[PET-OMATPES (a learned potential that was trained on r2SCAN), at its own relaxed structure and not DFT's] YbAl2 (Fd-3m): unit-cell volume = 472.1 Å³, number of atoms in the cell = 24, volume per atom = 19.67 Å³
[PBE] CdPbSSe (Cm): unit-cell volume = 731.4 Å³, number of atoms in the cell = 24